Computed values

Crystal & Space group & Method & Result \\
\hline
CsGd$_{2}$Ag$_{3}$Te$_{5}$ & Cmcm & r2SCAN+rVV10 & band centre from the valence band top (filled shells, Gd 4f) -5.59 eV; electrons per atom (filled shells, Te 5s) 1.7; band centre from the valence band top (filled shells, Te 5s) -11.04 eV; electrons per atom (filled shells, Te 5p) 4.7; band centre from the valence band top (filled shells, Te 5p) -2.42 eV \\
KLiInBr$_{3}$ & P2$_{1}$/m & r2SCAN+rVV10 & band centre from the valence band top (filled shells, Br 4p) -2.24 eV \\
CsBaNpBr$_{6}$ & P$\bar{3}$1c & r2SCAN+U & band centre from the valence band top (filled shells, Np 5f) -0.29 eV; electrons per atom (filled shells, Br 4p) 5.6; band centre from the valence band top (filled shells, Br 4p) -2.24 eV \\
NaGaSeS & Cc & r2SCAN+rVV10 & band centre from the valence band top (filled shells, S 3p) -2.05 eV \\